{"compound": "AgSn2Bi", "space_group": "R-3m", "method": "r2SCAN+rVV10", "unit cell volume (hexagonal axes) [Å³]": 311.4, "number of formula units Z": 3}
{"compound": "Ag3In3BiSb", "space_group": "Pm", "method": "DFT-PBE", "unit cell volume [Å³]": 203.2, "number of atoms in the cell": 8, "volume per atom [Å³]": 25.40}
{"compound": "PaSc2C2", "space_group": "P-3m1", "method": "DFT (r2SCAN)", "unit cell volume [Å³]": 88.00, "number of formula units Z": 1, "volume per atom [Å³]": 17.60}
{"compound": "PbCdS2", "space_group": "R-3m", "method": "r2SCAN+rVV10", "unit cell volume (hexagonal axes) [Å³]": 275.5, "number of formula units Z": 3}